Simulation summary

AlInPSb (space group P3m1) by PBEsol → crystal density 4.540 g/cm^3, average nearest-neighbour interatomic distance 2.553 Å, a 4.203 Å, c-axis lattice parameter 7.043 Å, average of the 4 shortest interatomic distances from the In site 2.675 Å